Within r2SCAN with HSE06 band edges, a Co dopant on a Mg site (CoMg) in high-temperature clinoenstatite (MgSiO3) (site 4e at 0 0.1 0.25) (remark: further charges may be stable) is found to have a 0–0 transition energy for electron capture starting from charge state +1 of 4.62 eV, a Franck–Condon relaxation energy on electron trapping by the +1 charge state of 0.92 eV, an average vibrational quantum for electron capture by a centre of charge +1 of 93 meV, a lower bound on the Huang–Rhys factor S for electron capture in charge state +1 of 9.8, a classical electron capture barrier for charge state +1 of 3.75 eV and a peak emission energy E_em for electron capture at charge +1 (if radiative) of 3.71 eV.

Li on Zn's site in Mg2ZnO3 [Cmc21] was studied in r2SCAN with HSE06 band edges (remark: further charges may be stable), where its 0–0 transition energy for electron capture starting from charge state 0 equals 2.79 eV, its Franck–Condon relaxation energy on electron trapping by the 0 charge state equals 0.99 eV, its average vibrational quantum for electron capture by a centre of charge 0 equals 58 meV, its lower bound on the Huang–Rhys factor S for electron capture in charge state 0 equals 17.2, its classical electron capture barrier for charge state 0 equals 0.82 eV and its peak emission energy E_em for electron capture at charge 0 (if radiative) equals 1.80 eV.

Within r2SCAN with HSE06 band edges, F on O's site in BiNbO4 [P-1] (site 2i at 0.46 0.17 0.86) (remark: further charges may be stable) is found to have a zero-phonon line (ZPL) for hole capture at q = 0 of 3.31 eV, a lattice reorganization energy λ (h⁺ capture, initial q = 0) of 0.65 eV, an average vibrational quantum for hole capture by a center of charge 0 of 82 meV, a lower bound to the Huang-Rhys S factor for hole capture at a centre in charge state 0 of 7.9, a classical nonradiative hole-trapping barrier (defect charge 0 before capture) of 2.74 eV and a free-to-bound emission peak (radiative hole capture, initial q = 0) of 2.67 eV.

Within r2SCAN with HSE06 band edges, a Si vacancy (VSi) in MgCdSi2P4 [I-4, tetragonal] (site 2d at 0 0.5 0.75) (remark: further charges may be stable) is found to have a 0–0 transition energy for electron capture starting from charge state +1 of 1.19 eV, a Franck–Condon relaxation energy on electron trapping by the +1 charge state of 0.58 eV, an average vibrational quantum for electron capture by a centre of charge +1 of 26 meV, a lower bound on the Huang–Rhys factor S for electron capture in charge state +1 of 22.7, a classical electron capture barrier for charge state +1 of 0.16 eV and a peak emission energy E_em for electron capture at charge +1 (if radiative) of 0.60 eV.

A S-on-Hg antisite (SHg) in ordered Hg0.75Cd0.25S [I-42m, tetragonal] (site 2a at 0 0 0) was studied in r2SCAN+rVV10 with HSE06 band edges (remark: further charges may be stable), where its 0–0 transition energy for electron capture starting from charge state +2 equals 0.58 eV, its Franck–Condon relaxation energy on electron trapping by the +2 charge state equals 0.58 eV, its average vibrational quantum for electron capture by a centre of charge +2 equals 19 meV and its classical electron capture barrier for charge state +2 equals 0.00 eV.

A Ti dopant on a Zn site (TiZn) in ZnTe (zinc telluride) was studied in r2SCAN+rVV10 with HSE06 band edges, where its 0–0 transition energy for electron capture starting from charge state +1 equals 1.55 eV, its Franck–Condon relaxation energy on electron trapping by the +1 charge state equals 0.15 eV, its average vibrational quantum for electron capture by a centre of charge +1 equals 21 meV, its lower bound on the Huang–Rhys factor S for electron capture in charge state +1 equals 7.1, its classical electron capture barrier for charge state +1 equals 3.26 eV and its peak emission energy E_em for electron capture at charge +1 (if radiative) equals 1.40 eV.

A N dopant on an O site (NO) in SrTeO4 [Pbcn, orthorhombic] (site 8d at 0.19 0.46 0.57) was studied in r2SCAN with HSE06 band edges, where its zero-phonon line (ZPL) for hole capture at q = -1 equals 2.29 eV, its lattice reorganization energy λ (h⁺ capture, initial q = -1) equals 1.12 eV, its average vibrational quantum for hole capture by a center of charge -1 equals 49 meV, its lower bound to the Huang-Rhys S factor for hole capture at a centre in charge state -1 equals 22.9, its classical nonradiative hole-trapping barrier (defect charge -1 before capture) equals 0.30 eV and its free-to-bound emission peak (radiative hole capture, initial q = -1) equals 1.17 eV.

A C dopant on a N site (CN) in Hf3O3N2 [Cm, monoclinic] (site 2a at 0.62 0 0.69) was studied in r2SCAN with HSE06 band edges (remark: further charges may be stable), where its 0–0 transition energy for electron capture starting from charge state 0 equals 3.11 eV, its Franck–Condon relaxation energy on electron trapping by the 0 charge state equals 0.75 eV, its average vibrational quantum for electron capture by a centre of charge 0 equals 54 meV, its lower bound on the Huang–Rhys factor S for electron capture in charge state 0 equals 14.0 and its peak emission energy E_em for electron capture at charge 0 (if radiative) equals 2.36 eV.

Within r2SCAN with HSE06 band edges, an O vacancy (VO) in alumotantite (AlTaO4) (site 8d at 0.23 0.19 0.08) (remark: further charges may be stable) is found to have a zero-phonon line (ZPL) for hole capture at q = +1 of 3.78 eV, a lattice reorganization energy λ (h⁺ capture, initial q = +1) of 1.16 eV, an average vibrational quantum for hole capture by a center of charge +1 of 63 meV, a lower bound to the Huang-Rhys S factor for hole capture at a centre in charge state +1 of 18.5, a classical nonradiative hole-trapping barrier (defect charge +1 before capture) of 1.46 eV and a free-to-bound emission peak (radiative hole capture, initial q = +1) of 2.61 eV.

A Sr-on-Sc antisite (SrSc) in Sr6Sc2Al4O15 (strontium scandium aluminum oxide) [C2, monoclinic] was studied in r2SCAN with HSE06 band edges, where its 0–0 transition energy for electron capture starting from charge state 0 equals 4.34 eV, its Franck–Condon relaxation energy on electron trapping by the 0 charge state equals 1.53 eV, its average vibrational quantum for electron capture by a centre of charge 0 equals 58 meV, its lower bound on the Huang–Rhys factor S for electron capture in charge state 0 equals 26.4, its classical electron capture barrier for charge state 0 equals 1.28 eV and its peak emission energy E_em for electron capture at charge 0 (if radiative) equals 2.80 eV.

Zr on Sc's site in ScVO4 [Cmcm] was studied in r2SCAN with HSE06 band edges (remark: further charges may be stable), where its zero-phonon line (ZPL) for hole capture at q = 0 equals 3.74 eV, its lattice reorganization energy λ (h⁺ capture, initial q = 0) equals 0.98 eV, its average vibrational quantum for hole capture by a center of charge 0 equals 94 meV, its lower bound to the Huang-Rhys S factor for hole capture at a centre in charge state 0 equals 10.5, its classical nonradiative hole-trapping barrier (defect charge 0 before capture) equals 1.93 eV and its free-to-bound emission peak (radiative hole capture, initial q = 0) equals 2.75 eV.

Within r2SCAN with HSE06 band edges, a Sn interstitial (Sn(i)) in chalcopyrite BeSnAs2 [I-42d, tetragonal] (remark: further charges may be stable) is found to have a zero-phonon line (ZPL) for hole capture at q = +1 of 0.84 eV, a lattice reorganization energy λ (h⁺ capture, initial q = +1) of 0.10 eV, an average vibrational quantum for hole capture by a center of charge +1 of 20 meV, a lower bound to the Huang-Rhys S factor for hole capture at a centre in charge state +1 of 4.8, a classical nonradiative hole-trapping barrier (defect charge +1 before capture) of 1.43 eV and a free-to-bound emission peak (radiative hole capture, initial q = +1) of 0.74 eV.

Zr vacancy in ZrS3 [P21/m] was studied in r2SCAN+rVV10 with HSE06 band edges (remark: further charges may be stable), where its 0–0 transition energy for electron capture starting from charge state 0 equals 1.06 eV and its classical electron capture barrier for charge state 0 equals 0.01 eV.

Within r2SCAN with HSE06 band edges, a N dopant on an O site (NO) in ZrSi2O6 [C2/c, monoclinic] (site 8f at 0.12 0.06 0.64) is found to have a 0–0 transition energy for electron capture starting from charge state 0 of 4.14 eV.

Mg on Ga's site in BaGaF5 [P212121] was studied in r2SCAN with HSE06 band edges (remark: further charges may be stable), where its 0–0 transition energy for electron capture starting from charge state 0 equals 5.44 eV, its Franck–Condon relaxation energy on electron trapping by the 0 charge state equals 2.68 eV, its average vibrational quantum for electron capture by a centre of charge 0 equals 50 meV, its lower bound on the Huang–Rhys factor S for electron capture in charge state 0 equals 53.9, its classical electron capture barrier for charge state 0 equals 0.71 eV and its peak emission energy E_em for electron capture at charge 0 (if radiative) equals 2.77 eV.

Within r2SCAN with HSE06 band edges, a Li dopant on a Zn site (Li(Zn)) in BiZn2VO6 (bismuth zinc vanadium oxide) [P-1, triclinic] (site 2i at 0.28 0.39 0.67) is found to have a 0–0 transition energy for electron capture starting from charge state 0 of 3.07 eV, a Franck–Condon relaxation energy on electron trapping by the 0 charge state of 0.91 eV, an average vibrational quantum for electron capture by a centre of charge 0 of 45 meV, a lower bound on the Huang–Rhys factor S for electron capture in charge state 0 of 20.1, a classical electron capture barrier for charge state 0 of 1.29 eV and a peak emission energy E_em for electron capture at charge 0 (if radiative) of 2.17 eV.

A N dopant on an O site (NO) in MgTeO4 [P2/c, monoclinic] (site 4g at 0.28 0.4 0.07) was studied in r2SCAN with HSE06 band edges (remark: further charges may be stable), where its zero-phonon line (ZPL) for hole capture at q = -1 equals 2.40 eV, its lattice reorganization energy λ (h⁺ capture, initial q = -1) equals 1.09 eV, its average vibrational quantum for hole capture by a center of charge -1 equals 60 meV, its lower bound to the Huang-Rhys S factor for hole capture at a centre in charge state -1 equals 18.0, its classical nonradiative hole-trapping barrier (defect charge -1 before capture) equals 0.39 eV and its free-to-bound emission peak (radiative hole capture, initial q = -1) equals 1.31 eV.

An O vacancy (VO) in YScO3 (yttrium scandium oxide) [Ibca, orthorhombic] (site 16f at 0.12 0.11 0.16) was studied in DFT-HSE06 (remark: further charges may be stable), where its zero-phonon line (ZPL) for hole capture at q = +1 equals 3.35 eV, its lattice reorganization energy λ (h⁺ capture, initial q = +1) equals 1.09 eV, its average vibrational quantum for hole capture by a center of charge +1 equals 54 meV, its lower bound to the Huang-Rhys S factor for hole capture at a centre in charge state +1 equals 20.3, its classical nonradiative hole-trapping barrier (defect charge +1 before capture) equals 1.17 eV and its free-to-bound emission peak (radiative hole capture, initial q = +1) equals 2.26 eV.

An O vacancy (VO) in Pb2(SO4)F2 [C2/c, monoclinic] (site 8f at -0.01 0.26 0.61) was studied in r2SCAN with HSE06 band edges (remark: further charges may be stable), where its 0–0 transition energy for electron capture starting from charge state +2 equals 3.29 eV, its Franck–Condon relaxation energy on electron trapping by the +2 charge state equals 3.09 eV, its average vibrational quantum for electron capture by a centre of charge +2 equals 13 meV, its lower bound on the Huang–Rhys factor S for electron capture in charge state +2 equals 241.5 and its classical electron capture barrier for charge state +2 equals 0.00 eV.

Within r2SCAN with HSE06 band edges, a C dopant on a N site (CN) in Zn2GeSiN4 [P21, monoclinic] (site 2a at 0.44 0.87 0.39) is found to have a 0–0 transition energy for electron capture starting from charge state 0 of 2.36 eV, a Franck–Condon relaxation energy on electron trapping by the 0 charge state of 0.56 eV, an average vibrational quantum for electron capture by a centre of charge 0 of 64 meV, a lower bound on the Huang–Rhys factor S for electron capture in charge state 0 of 8.7, a classical electron capture barrier for charge state 0 of 1.47 eV and a peak emission energy E_em for electron capture at charge 0 (if radiative) of 1.80 eV.

Within r2SCAN with HSE06 band edges, an Al dopant on a Si site (AlSi) in olivine-type Ca2SiS4 is found to have a 0–0 transition energy for electron capture starting from charge state 0 of 3.33 eV, a Franck–Condon relaxation energy on electron trapping by the 0 charge state of 0.90 eV, an average vibrational quantum for electron capture by a centre of charge 0 of 31 meV, a lower bound on the Huang–Rhys factor S for electron capture in charge state 0 of 28.8, a classical electron capture barrier for charge state 0 of 1.63 eV and a peak emission energy E_em for electron capture at charge 0 (if radiative) of 2.42 eV.

Li on Mg's site in wadsleyite (Mg2SiO4) [Imma] (site 4a at 0 0 0) was studied in r2SCAN with HSE06 band edges (remark: further charges may be stable), where its 0–0 transition energy for electron capture starting from charge state 0 equals 5.29 eV, its Franck–Condon relaxation energy on electron trapping by the 0 charge state equals 1.32 eV, its average vibrational quantum for electron capture by a centre of charge 0 equals 82 meV, its lower bound on the Huang–Rhys factor S for electron capture in charge state 0 equals 16.2, its classical electron capture barrier for charge state 0 equals 2.97 eV and its peak emission energy E_em for electron capture at charge 0 (if radiative) equals 3.97 eV.

Within r2SCAN with HSE06 band edges, a N dopant on an As site (NAs) in Na3As (sodium arsenide) [P63/mmc, hexagonal] (remark: further charges may be stable) is found to have a 0–0 transition energy for electron capture starting from charge state +1 of 0.47 eV, a Franck–Condon relaxation energy on electron trapping by the +1 charge state of 0.28 eV, an average vibrational quantum for electron capture by a centre of charge +1 of 22 meV, a lower bound on the Huang–Rhys factor S for electron capture in charge state +1 of 12.4 and a classical electron capture barrier for charge state +1 of 0.03 eV.

A F vacancy (VF) in Rb2Bi2(SeO3)3F2 [Cm, monoclinic] was studied in r2SCAN with HSE06 band edges (remark: further charges may be stable), where its zero-phonon line (ZPL) for hole capture at q = -1 equals 2.75 eV, its lattice reorganization energy λ (h⁺ capture, initial q = -1) equals 1.24 eV, its average vibrational quantum for hole capture by a center of charge -1 equals 33 meV, its lower bound to the Huang-Rhys S factor for hole capture at a centre in charge state -1 equals 37.5, its classical nonradiative hole-trapping barrier (defect charge -1 before capture) equals 0.46 eV and its free-to-bound emission peak (radiative hole capture, initial q = -1) equals 1.51 eV.

Within r2SCAN with HSE06 band edges, a P dopant on a N site (PN) in beta-SrCN2 [R-3m, rhombohedral] is found to have a 0–0 transition energy for electron capture starting from charge state +1 of 3.35 eV, a Franck–Condon relaxation energy on electron trapping by the +1 charge state of 0.78 eV, an average vibrational quantum for electron capture by a centre of charge +1 of 72 meV, a classical electron capture barrier for charge state +1 of 2.10 eV, a peak emission energy E_em for electron capture at charge +1 (if radiative) of 2.56 eV and a photoluminescence linewidth at 300 K for recombination of a conduction-band electron with the defect in charge state +1 of 0.60 eV.

Within r2SCAN with HSE06 band edges, a Se-on-Al antisite (SeAl) in defect chalcopyrite HgAl2Se4 (site 2b at 0 0 0.5) (remark: further charges may be stable) is found to have a zero-phonon line (ZPL) for hole capture at q = 0 of 1.23 eV, a lattice reorganization energy λ (h⁺ capture, initial q = 0) of 0.61 eV, an average vibrational quantum for hole capture by a center of charge 0 of 14 meV, a lower bound to the Huang-Rhys S factor for hole capture at a centre in charge state 0 of 43.4, a classical nonradiative hole-trapping barrier (defect charge 0 before capture) of 0.16 eV and a free-to-bound emission peak (radiative hole capture, initial q = 0) of 0.62 eV.

A Si vacancy (VSi) in MgSi2B12 [Pnma, orthorhombic] (site 4c at 0.08 0.25 0.87) was studied in r2SCAN with HSE06 band edges, where its 0–0 transition energy for electron capture starting from charge state 0 equals 1.42 eV, its Franck–Condon relaxation energy on electron trapping by the 0 charge state equals 0.23 eV, its average vibrational quantum for electron capture by a centre of charge 0 equals 61 meV, its lower bound on the Huang–Rhys factor S for electron capture in charge state 0 equals 3.7, its classical electron capture barrier for charge state 0 equals 1.59 eV and its peak emission energy E_em for electron capture at charge 0 (if radiative) equals 1.20 eV.

A Tb dopant on a Rb site (TbRb) in RbTi2Br9 (rubidium titanium bromide) [P2/c, monoclinic] was studied in r2SCAN+rVV10 with HSE06 band edges (remark: further charges may be stable), where its 0–0 transition energy for electron capture starting from charge state +2 equals 1.45 eV, its Franck–Condon relaxation energy on electron trapping by the +2 charge state equals 0.31 eV, its average vibrational quantum for electron capture by a centre of charge +2 equals 23 meV, its lower bound on the Huang–Rhys factor S for electron capture in charge state +2 equals 13.6, its classical electron capture barrier for charge state +2 equals 1.06 eV and its peak emission energy E_em for electron capture at charge +2 (if radiative) equals 1.14 eV.

Within r2SCAN with HSE06 band edges, an O vacancy (VO) in α-ZnSO4 (site 8d at 0.12 0.07 0.33) (remark: further charges may be stable; By its imaginary polar vibration the perfect crystal would distort at 0 K, and these numbers are for the undistorted form) is found to have a 0–0 transition energy for electron capture starting from charge state +2 of 3.76 eV and a classical electron capture barrier for charge state +2 of 0.00 eV.

A F dopant on a Se site (FSe) in ordered W0.875Mo0.125Se2 [P-6m2, hexagonal] (site 6n at 0.5 0.5 0.37) was studied in r2SCAN+rVV10 with HSE06 band edges, where its 0–0 transition energy for electron capture starting from charge state +1 equals 0.89 eV, its Franck–Condon relaxation energy on electron trapping by the +1 charge state equals 0.32 eV, its average vibrational quantum for electron capture by a centre of charge +1 equals 28 meV, its lower bound on the Huang–Rhys factor S for electron capture in charge state +1 equals 11.5, its classical electron capture barrier for charge state +1 equals 0.25 eV and its peak emission energy E_em for electron capture at charge +1 (if radiative) equals 0.57 eV.

Ni on Ge's site in Ag2GeTe2S [Cmc21] was studied in r2SCAN+rVV10 with HSE06 band edges (remark: further charges may be stable), where its zero-phonon line (ZPL) for hole capture at q = -2 equals 0.49 eV, its lattice reorganization energy λ (h⁺ capture, initial q = -2) equals 0.04 eV, its free-to-bound emission peak (radiative hole capture, initial q = -2) equals 0.44 eV and its emission bandwidth at 300 K for hole capture by a center of charge -2 equals 0.11 eV.

Within r2SCAN with HSE06 band edges, a Ta-on-Zn antisite (TaZn) in ZnTaO3F [P-1, triclinic] (remark: further charges may be stable) is found to have a zero-phonon line (ZPL) for hole capture at q = +1 of 4.19 eV, a lattice reorganization energy λ (h⁺ capture, initial q = +1) of 1.78 eV, an average vibrational quantum for hole capture by a center of charge +1 of 46 meV, a free-to-bound emission peak (radiative hole capture, initial q = +1) of 2.42 eV and an emission bandwidth at 300 K for hole capture by a center of charge +1 of 0.80 eV.